DFT results

- Y4ZrRuRhN (space group C2): DFT-r2SCAN volume of the conventional unit cell 684.5 Å³, number of atoms in the cell 32
- tetragonal Fe2 Ni2 Ru1 (space group I4mm, tetragonal): DFT-PBEsol volume of the conventional unit cell 112.9 Å³, number of formula units Z 2
- orthorhombic N8 Si6 Sr1 (space group Imm2, orthorhombic): PET-OMat-S (machine-learned potential) volume of the conventional unit cell (Z = 2) 360.3 Å³, volume per atom 12.01 Å³
- tetragonal Al2 Co1 Cu1 (space group P4/mmm, tetragonal): DFT (LDA) volume of the conventional unit cell (4 atoms) 46.65 Å³
- tetragonal Co3 Fe1 Ga2 (space group P4/mmm, tetragonal): DFT-r2SCAN volume of the conventional unit cell (6 atoms) 69.78 Å³
- cubic Au3 Rh1 (space group Pm$\bar{3}$m, cubic): DFT-HSE06 volume of the conventional unit cell (4 atoms) 66.04 Å³
- orthorhombic Ag1 In1 S1 Te1 (space group I2$_1$2$_1$2$_1$, orthorhombic): DFT-PBEsol volume of the conventional unit cell (Z = 4) 448.4 Å³
- orthorhombic Hf1 Sb1 Te1 (space group Immm, orthorhombic): r2SCAN+rVV10 volume of the conventional unit cell 300.7 Å³, number of atoms in the cell 12
- MgCeRu2P2 (space group P-3m1): PET-OMat-S (machine-learned potential) volume of the conventional unit cell (6 atoms) 99.59 Å³
- Rb2CuSb (space group Cmcm): HSEsol volume of the conventional unit cell 563.5 Å³, number of atoms in the cell 16
- cubic As3 In4 P1 (space group Pm$\bar{3}$m, cubic): DFT-PBEsol volume of the conventional unit cell 176.2 Å³, number of formula units Z 1
- rhombohedral C1 N1 Nb1 Zr1 (space group R3m, rhombohedral): DFT-PBEsol volume of the conventional unit cell (hexagonal axes) 137.7 Å³, number of atoms in the cell 12